crystal; space group; theory; remark; result
Rb5Li6B11O22; C2, monoclinic; r2SCAN meta-GGA; signs depend on the cell's orientation; "piezoelectric stress coefficient (e34) -0.18 C/m²; piezoelectric stress coefficient (e36) 0.09 C/m²"
Zn3TeS2; Cc, monoclinic; r2SCAN meta-GGA; signs depend on the cell's orientation; "piezoelectric stress coefficient (e31) 0.02 C/m²; piezoelectric stress coefficient (e32) 0.02 C/m²; piezoelectric stress coefficient (e33) 0.01 C/m²; piezoelectric stress coefficient (e35) 0.00 C/m²"
MgZn2Te3 (magnesium zinc telluride); Cc, monoclinic; r2SCAN+rVV10 and r2SCAN; signs depend on the cell's orientation; "piezoelectric stress coefficient (e11) 0.02 C/m²; piezoelectric stress coefficient (e12) -0.02 C/m²; piezoelectric stress coefficient (e13) 0.00 C/m²; piezoelectric stress coefficient (e15) 0.01 C/m²; piezoelectric stress coefficient (e24) 0.01 C/m²; piezoelectric stress coefficient (e26) -0.02 C/m²"
Cu4TiTe4 (copper titanium telluride); I-42m, tetragonal; r2SCAN meta-GGA; signs depend on the cell's orientation; "piezoelectric stress coefficient (e14) 0.12 C/m²; piezoelectric stress coefficient (e36) 0.05 C/m²"
Ag2AsPSe4; P1; r2SCAN+rVV10 and r2SCAN; signs depend on the cell's orientation; "piezoelectric stress coefficient (e11) -0.23 C/m²; piezoelectric stress coefficient (e12) -0.04 C/m²; piezoelectric stress coefficient (e13) -0.07 C/m²; piezoelectric stress coefficient (e14) 0.01 C/m²; piezoelectric stress coefficient (e15) 0.01 C/m²; piezoelectric stress coefficient (e16) 0.01 C/m²"
Mg2NbVO6 (magnesium niobium vanadium oxide); R3, rhombohedral; r2SCAN+U and HSE06; signs depend on the cell's orientation; "piezoelectric stress coefficient (e11) 0.53 C/m²; piezoelectric stress coefficient (e14) 0.33 C/m²; piezoelectric stress coefficient (e15) -0.32 C/m²; piezoelectric stress coefficient (e22) 0.22 C/m²; piezoelectric stress coefficient (e31) -0.05 C/m²; piezoelectric stress coefficient (e33) 0.91 C/m²"
CoCr2Se3S; Cm; r2SCAN and HSE06; signs depend on the cell's orientation; "piezoelectric stress coefficient (e31) 0.03 C/m²; piezoelectric stress coefficient (e32) 0.01 C/m²; piezoelectric stress coefficient (e33) 0.03 C/m²; piezoelectric stress coefficient (e35) 0.06 C/m²"
WMoSe4; P-6m2; r2SCAN+rVV10 and r2SCAN; signs depend on the cell's orientation; piezoelectric stress coefficient (e22) 0.09 C/m²
Ca2TiO(PO4)2; Cc, monoclinic; r2SCAN meta-GGA; signs depend on the cell's orientation; "piezoelectric stress coefficient (e11) -0.38 C/m²; piezoelectric stress coefficient (e12) -0.18 C/m²; piezoelectric stress coefficient (e13) -0.75 C/m²; piezoelectric stress coefficient (e15) -0.37 C/m²; piezoelectric stress coefficient (e24) -0.06 C/m²; piezoelectric stress coefficient (e26) 0.05 C/m²"
InNb3O9 (indium niobium oxide); P2_1, monoclinic; r2SCAN meta-GGA; signs depend on the cell's orientation; "piezoelectric stress coefficient (e34) 0.87 C/m²; piezoelectric stress coefficient (e36) -0.69 C/m²"
monoclinic Cu2SiS3; Cc; r2SCAN meta-GGA; signs depend on the cell's orientation; "piezoelectric stress coefficient (e31) -0.12 C/m²; piezoelectric stress coefficient (e32) -0.11 C/m²; piezoelectric stress coefficient (e33) -0.20 C/m²; piezoelectric stress coefficient (e35) -0.01 C/m²"
ZnAl4S7 (zinc aluminum sulfide); Pmn2_1, orthorhombic; r2SCAN+rVV10 and r2SCAN; signs depend on the cell's orientation; "piezoelectric stress coefficient (e15) -0.04 C/m²; piezoelectric stress coefficient (e24) -0.12 C/m²; piezoelectric stress coefficient (e31) -0.02 C/m²; piezoelectric stress coefficient (e32) -0.03 C/m²; piezoelectric stress coefficient (e33) 0.24 C/m²"
LaInTeO6; P312, trigonal; r2SCAN meta-GGA; signs depend on the cell's orientation; "piezoelectric stress coefficient (e14) -0.14 C/m²; piezoelectric stress coefficient (e22) 0.31 C/m²"
SnGe2Si; I-42d; r2SCAN meta-GGA; signs depend on the cell's orientation; "piezoelectric stress coefficient (e14) 0.00 C/m²; piezoelectric stress coefficient (e36) -0.04 C/m²"
ZnInAsSe; R3m; r2SCAN+rVV10 and r2SCAN; signs depend on the cell's orientation; "piezoelectric stress coefficient (e15) 0.02 C/m²; piezoelectric stress coefficient (e22) 0.05 C/m²; piezoelectric stress coefficient (e31) 0.07 C/m²; piezoelectric stress coefficient (e33) 0.00 C/m²"
Ba2YGaTe5 (barium yttrium gallium telluride); Cmc2_1, orthorhombic; r2SCAN+rVV10 and r2SCAN; signs depend on the cell's orientation; "piezoelectric stress coefficient (e15) 0.07 C/m²; piezoelectric stress coefficient (e24) 0.02 C/m²; piezoelectric stress coefficient (e31) 0.09 C/m²; piezoelectric stress coefficient (e32) 0.31 C/m²; piezoelectric stress coefficient (e33) -0.14 C/m²"
C6H15NO8; P2_1, monoclinic; r2SCAN+rVV10 and r2SCAN; signs depend on the cell's orientation; "piezoelectric stress coefficient (e14) -0.05 C/m²; piezoelectric stress coefficient (e16) 0.03 C/m²; piezoelectric stress coefficient (e21) 0.13 C/m²; piezoelectric stress coefficient (e22) 0.73 C/m²; piezoelectric stress coefficient (e23) 0.19 C/m²; piezoelectric stress coefficient (e25) -0.02 C/m²"
GaPO3Se; P1, triclinic; r2SCAN meta-GGA; signs depend on the cell's orientation; "piezoelectric stress coefficient (e21) 0.21 C/m²; piezoelectric stress coefficient (e22) 0.00 C/m²; piezoelectric stress coefficient (e23) -0.09 C/m²; piezoelectric stress coefficient (e24) 0.10 C/m²; piezoelectric stress coefficient (e25) 0.07 C/m²; piezoelectric stress coefficient (e26) -0.22 C/m²"
CsFe(HPO4)F2; C222_1, orthorhombic; r2SCAN+U and HSE06; signs depend on the cell's orientation; "piezoelectric stress coefficient (e14) 0.05 C/m²; piezoelectric stress coefficient (e25) 0.04 C/m²; piezoelectric stress coefficient (e36) -0.06 C/m²"
Pb2ZrTiO6; Cm; r2SCAN meta-GGA; signs depend on the cell's orientation; "piezoelectric stress coefficient (e31) 3.86 C/m²; piezoelectric stress coefficient (e32) -1.30 C/m²; piezoelectric stress coefficient (e33) -6.59 C/m²; piezoelectric stress coefficient (e35) 3.77 C/m²"
CaAl2SiO6; C2, monoclinic; r2SCAN meta-GGA; signs depend on the cell's orientation; "piezoelectric stress coefficient (e34) -0.06 C/m²; piezoelectric stress coefficient (e36) 0.00 C/m²"
AgIn3Se5 (silver indium selenide); P1, triclinic; r2SCAN+rVV10 and r2SCAN; signs depend on the cell's orientation; "piezoelectric stress coefficient (e21) 0.06 C/m²; piezoelectric stress coefficient (e22) 0.01 C/m²; piezoelectric stress coefficient (e23) 0.06 C/m²; piezoelectric stress coefficient (e24) 0.04 C/m²; piezoelectric stress coefficient (e25) -0.17 C/m²; piezoelectric stress coefficient (e26) 0.09 C/m²"
ZnInAlTe3Se; P1; r2SCAN+rVV10 and r2SCAN; signs depend on the cell's orientation; "piezoelectric stress coefficient (e11) -0.01 C/m²; piezoelectric stress coefficient (e12) 0.00 C/m²; piezoelectric stress coefficient (e13) 0.01 C/m²; piezoelectric stress coefficient (e14) -0.11 C/m²; piezoelectric stress coefficient (e15) 0.04 C/m²; piezoelectric stress coefficient (e16) -0.01 C/m²"
Cu2InBSe4; I-4, tetragonal; r2SCAN meta-GGA; signs depend on the cell's orientation; "piezoelectric stress coefficient (e14) -0.17 C/m²; piezoelectric stress coefficient (e15) -0.04 C/m²; piezoelectric stress coefficient (e31) -0.05 C/m²; piezoelectric stress coefficient (e36) -0.03 C/m²"